{"compound": "Sc2Au2Cd3", "space_group": "R-3m", "system": "-3.6% (0001) biaxial strain, out-of-plane dimension fixed", "method": "r2SCAN", "nearest-neighbor distance averaged over all atoms [angstrom]": 2.740, "minimum first-shell coordination distance d_min of Cd [angstrom]": 2.748, "longest Cd–neighbour distance in the first coordination sphere [angstrom]": 3.124}
{"compound": "Lu5HfN6", "space_group": "C2/m", "system": "lattice fixed to that of Sc5HfN6", "method": "r2SCAN", "nearest-neighbor distance averaged over all atoms [angstrom]": 2.218, "mean bond length between the Lu site and its 6 nearest neighbours [angstrom]": 2.266}
{"compound": "CdClI", "space_group": "P21/m", "system": "two-dimensional (2D) nanosheet, 3L", "method": "HSE06+D3", "nearest-neighbor distance averaged over all atoms [angstrom]": 2.743, "thickness t measured between outermost atomic centres [angstrom]": 17.45, "average layer spacing d_avg [angstrom]": 6.928}
{"compound": "MgAs2", "system": "(001)-oriented film, roughly 8 Å in thickness, outermost As sites occupied by Sb", "method": "PBEsol", "nearest-neighbor distance averaged over all atoms [angstrom]": 2.503, "thickness t measured between outermost atomic centres [angstrom]": 7.112, "substituent–host NN distance in the slab [angstrom]": 2.595}
{"compound": "Ta2AlO6", "space_group": "P42/mnm", "system": "(001) surface, 8.9 Å film", "method": "r2SCAN", "nearest-neighbor distance averaged over all atoms [angstrom]": 1.887, "vertical distance between the film's topmost and bottommost nuclei [angstrom]": 7.674, "shortest interatomic contact [angstrom]": 1.831}
{"compound": "ScAu4Sn", "space_group": "F-43m", "system": "on the lattice of ScCu4Sn", "method": "r2SCAN", "nearest-neighbor distance averaged over all atoms [angstrom]": 2.634, "mean bond length between the Au site and its 6 nearest neighbours [angstrom]": 2.493}
{"compound": "UCuBi2(100) slab", "space_group": "P4/nmm", "system": "slab thickness = 9.0 Å", "method": "PBEsol", "remark": "not the ground state", "nearest-neighbor distance averaged over all atoms [angstrom]": 2.871, "vertical distance between the film's topmost and bottommost nuclei [angstrom]": 7.100, "shortest interatomic contact [angstrom]": 2.669}
{"compound": "CaBe2Ge2-type YIr2Si2", "system": "uniaxial ε_[001] = +2.4%, ε_⊥ = 0", "method": "r2SCAN", "nearest-neighbor distance averaged over all atoms [angstrom]": 2.568, "minimum first-shell coordination distance d_min of Si [angstrom]": 2.416, "longest Si–neighbour distance in the first coordination sphere [angstrom]": 2.437}
{"compound": "YCr2Ge2", "space_group": "I4/mmm", "system": "lattice fixed to that of YCr2Si2", "method": "r2SCAN", "nearest-neighbor distance averaged over all atoms [angstrom]": 2.567, "mean bond length between the Ge site and its 5 nearest neighbours [angstrom]": 2.463}
{"compound": "W2MoCr", "space_group": "Fm-3m", "system": "on the lattice of V2MoCr", "method": "r2SCAN", "nearest-neighbor distance averaged over all atoms [angstrom]": 2.583, "mean bond length between the W site and its 8 nearest neighbours [angstrom]": 2.583}
{"compound": "La2Ag4ZnIn3", "space_group": "Amm2", "system": "+4.5% shear strain between [100] and [010]", "method": "r2SCAN", "nearest-neighbor distance averaged over all atoms [angstrom]": 2.779, "minimum first-shell coordination distance d_min of La [angstrom]": 3.410, "longest La–neighbour distance in the first coordination sphere [angstrom]": 4.234}
{"compound": "Zr3Ta3In2", "space_group": "I4mm", "system": "on the lattice of Ta3Nb3In2", "method": "r2SCAN", "nearest-neighbor distance averaged over all atoms [angstrom]": 2.865, "mean bond length between the Zr site and its 9 nearest neighbours [angstrom]": 2.929}
{"compound": "InAl3AsSb3", "space_group": "Pmm2", "system": "on the lattice of InAl3PSb3", "method": "PBEsol", "nearest-neighbor distance averaged over all atoms [angstrom]": 2.601, "mean bond length between the As site and its 4 nearest neighbours [angstrom]": 2.510}
{"compound": "In2O3", "space_group": "C2/m", "system": "uniaxial ε_[100] = +3%, ε_⊥ = 0", "method": "HSE06", "nearest-neighbor distance averaged over all atoms [angstrom]": 2.142, "minimum first-shell coordination distance d_min of In [angstrom]": 2.116, "longest In–neighbour distance in the first coordination sphere [angstrom]": 2.528}
{"compound": "Zr4CdSiC2", "space_group": "P-6m2", "system": "lattice fixed to that of Zr4InSiC2", "method": "PBEsol", "nearest-neighbor distance averaged over all atoms [angstrom]": 2.459, "mean bond length between the Cd site and its 12 nearest neighbours [angstrom]": 3.230}
{"compound": "GeI2", "space_group": "P63mc", "system": "on the lattice of GeAt2", "method": "r2SCAN+rVV10", "nearest-neighbor distance averaged over all atoms [angstrom]": 3.028, "mean bond length between the I site and its 3 nearest neighbours [angstrom]": 3.028}
{"compound": "YbCr2Si2(100) slab", "space_group": "I4/mmm", "system": "slab thickness = 3.7 Å", "method": "PBEsol", "nearest-neighbor distance averaged over all atoms [angstrom]": 2.445, "vertical distance between the film's topmost and bottommost nuclei [angstrom]": 2.344, "shortest interatomic contact [angstrom]": 2.269}
{"compound": "Ta2Fe3Co(10-10) slab", "space_group": "P63/mmc", "system": "slab thickness = 8.1 Å", "method": "r2SCAN", "nearest-neighbor distance averaged over all atoms [angstrom]": 2.494, "vertical distance between the film's topmost and bottommost nuclei [angstrom]": 7.168, "shortest interatomic contact [angstrom]": 2.321}
{"compound": "Mg2Cd2ZnSe5", "space_group": "P1", "system": "lattice fixed to that of Mg2Cd2ZnS5", "method": "PBEsol", "nearest-neighbor distance averaged over all atoms [angstrom]": 2.416, "mean bond length between the Se site and its 4 nearest neighbours [angstrom]": 2.455}
{"compound": "KTlS(100) slab", "space_group": "P21/m", "system": "slab thickness = 16.7 Å", "method": "HSE06", "nearest-neighbor distance averaged over all atoms [angstrom]": 2.931, "vertical distance between the film's topmost and bottommost nuclei [angstrom]": 14.56, "shortest interatomic contact [angstrom]": 2.778}
{"compound": "Mg3CoO6", "space_group": "R-3", "system": "lattice fixed to that of Mg3IrO6", "method": "r2SCAN", "nearest-neighbor distance averaged over all atoms [angstrom]": 1.926, "mean bond length between the Co site and its 6 nearest neighbours [angstrom]": 1.859}
{"compound": "ZrAu2Al(110) slab", "space_group": "Fm-3m", "system": "slab thickness = 4.6 Å", "method": "r2SCAN", "nearest-neighbor distance averaged over all atoms [angstrom]": 2.786, "vertical distance between the film's topmost and bottommost nuclei [angstrom]": 2.721, "shortest interatomic contact [angstrom]": 2.734}
{"compound": "Ga2Al4As3Bi3", "space_group": "P3m1", "system": "lattice fixed to that of Ga2Al4As3Sb3", "method": "r2SCAN", "nearest-neighbor distance averaged over all atoms [angstrom]": 2.523, "mean bond length between the Bi site and its 4 nearest neighbours [angstrom]": 2.651}
{"compound": "La5Ga4", "space_group": "C2/m", "system": "lattice fixed to that of La5Si4", "method": "r2SCAN", "nearest-neighbor distance averaged over all atoms [angstrom]": 2.868, "mean first-shell distance at the Ga site [angstrom]": 2.541}
{"compound": "BaMnIrAs2(100) slab", "space_group": "I-4m2", "system": "slab thickness = 5.9 Å", "method": "r2SCAN", "remark": "not the ground state", "nearest-neighbor distance averaged over all atoms [angstrom]": 2.599, "vertical distance between the film's topmost and bottommost nuclei [angstrom]": 4.905, "shortest interatomic contact [angstrom]": 2.351}
{"compound": "WMo3S8", "space_group": "P-6m2", "system": "strained +1.12% in shear between [1-100] and [0001]", "method": "r2SCAN+D3(BJ)", "nearest-neighbor distance averaged over all atoms [angstrom]": 2.401, "minimum first-shell coordination distance d_min of S [angstrom]": 2.400, "longest S–neighbour distance in the first coordination sphere [angstrom]": 2.405}
{"compound": "MgGaAs(001) slab", "space_group": "C2", "system": "slab thickness = 7.5 Å", "method": "r2SCAN", "nearest-neighbor distance averaged over all atoms [angstrom]": 2.566, "vertical distance between the film's topmost and bottommost nuclei [angstrom]": 4.520, "shortest interatomic contact [angstrom]": 2.557}
{"compound": "CaSnS2", "space_group": "P4/mmm", "system": "lattice fixed to that of CaSnSe2", "method": "r2SCAN", "nearest-neighbor distance averaged over all atoms [angstrom]": 2.989, "mean bond length between the S site and its 6 nearest neighbours [angstrom]": 2.992}
{"compound": "Zr2Ni2GeSb(110) slab", "space_group": "I-42d", "system": "slab thickness = 4.2 Å", "method": "r2SCAN", "nearest-neighbor distance averaged over all atoms [angstrom]": 2.436, "vertical distance between the film's topmost and bottommost nuclei [angstrom]": 2.629, "shortest interatomic contact [angstrom]": 2.367}
{"compound": "Ga2Al3P5", "space_group": "Imm2", "system": "lattice fixed to that of Ga2Al3As5", "method": "r2SCAN", "nearest-neighbor distance averaged over all atoms [angstrom]": 2.454, "mean bond length between the P site and its 4 nearest neighbours [angstrom]": 2.457}
{"compound": "WNbO4", "space_group": "I41md", "system": "lattice fixed to that of WVO4", "method": "r2SCAN", "nearest-neighbor distance averaged over all atoms [angstrom]": 1.922, "mean bond length between the Nb site and its 6 nearest neighbours [angstrom]": 2.011}
{"compound": "Hf3TiSe8", "space_group": "P2/m", "system": "sheet, 2 layers", "method": "HSE06+D3", "nearest-neighbor distance averaged over all atoms [angstrom]": 2.613, "thickness t measured between outermost atomic centres [angstrom]": 9.485, "average layer spacing d_avg [angstrom]": 6.304}